Calculated properties

[r2SCAN] Al2Ag3Sr (Cmcm, No. 63): formation energy relative to the convex hull = 1 meV atom⁻¹, cohesive energy Ec = 3.21 eV per atom, DOS(EF) = 0.35 per eV per atom, unrenormalized Sommerfeld coefficient γ0 = 4.98 mJ/(mol K²), crystal density = 6.01 g/cm³
[r2SCAN] Sc6Sn2As (P-62m): formation energy relative to the convex hull = 29 meV atom⁻¹, cohesive energy Ec = 4.52 eV per atom, DOS(EF) = 0.87 per eV per atom, unrenormalized Sommerfeld coefficient γ0 = 18.45 mJ/(mol K²), crystal density = 4.80 g/cm³, energy of formation including the spin-orbit interaction = -0.789 eV per atom
[PBEsol+DMFT] VMoCr2N4 (P-6m2, No. 187), (11-20) surface, film thickness 5.5 Å: electronic specific heat coefficient = 17.320 mJ/(mol K²)
[r2SCAN] BeW2B (Amm2, No. 38): formation energy relative to the convex hull = 0.0 meV atom⁻¹, cohesive energy Ec = 6.86 eV per atom, DOS(EF) = 0.37 per eV per atom, unrenormalized Sommerfeld coefficient γ0 = 3.48 mJ/(mol K²), crystal density = 14.9 g/cm³, energy of formation including the spin-orbit interaction = -0.362 eV per atom